rhombohedral Al3RuO6 in R-3c / r2SCAN / unit cell volume (hexagonal axes, 120 atoms): 1085 Å³
trigonal Hf2Co3Si4 in P-3m1 / PBEsol / unit cell volume (9 atoms): 132.5 Å³ / volume per atom: 14.72 Å³
Nb3TiC3Si in P3m1 / MACE-MPA-0 (machine-learned potential) / unit-cell volume (16 atoms): 198.5 Å³ / volume per atom: 12.40 Å³
Bi8SiF6 in I4mm / r2SCAN / unit cell volume: 769.5 Å³ / number of formula units Z: 2
trigonal RhSeCl in P3m1 / vdW-DF3-opt2 / cell volume: 61.23 Å³ / number of atoms in the cell: 3
CsHTe3 in P21 / WC / volume of the unit cell: 362.2 Å³ / number of formula units Z: 2 / volume per atom: 36.22 Å³
triclinic Ba2Cu2Cd2Te5 in P1 / PBEsol / unit-cell volume (11 atoms): 333.4 Å³ / volume per atom: 30.31 Å³
tetragonal RuPt3 in P4/mmm / r2SCAN / unit cell volume: 59.53 Å³ / number of atoms in the cell: 4 / volume per atom: 14.88 Å³
tetragonal PZT 50/50 in I4/m / SevenNet-0+D3(BJ) (machine-learned potential) / cell volume V (20 atoms): 265.8 Å³
cubic Au2ZnO4 in Fd-3m / PBEsol / conventional cell volume: 717.1 Å³ / number of formula units Z: 8
orthorhombic NaSrTiF6 in P212121 / r²SCAN+U / unit cell volume (Z = 4): 531.4 Å³
orthorhombic CsH2I in Pmmn / r2SCAN / unit cell volume (Z = 2): 253.6 Å³